Simulation summary

Formula & Method & Rigid work of separation [J/m^2] & Interlayer distance [Å] & WF of the contact [eV] & Vacuum level with the sheet relative to that without it [eV] \\
\hline
monolayer ZrS3 on Pt(111) & r2SCAN+rVV10 & 1.07 & 2.42 & 5.85 & -1.01 \\
monolayer GaTe on Tl(10-10) & r2SCAN+rVV10 & 0.348 & 3.028 & 3.675 & 0.258 \\
monolayer antimony telluride on a rhodium ditelluride electrode & r2SCAN+rVV10 & 0.339 & 3.31 & 5.06 & -0.355 \\
monolayer tin monosulfide on a zirconium silicon telluride electrode & r2SCAN+rVV10 & 0.327 & 3.341 & 4.884 & -0.098 \\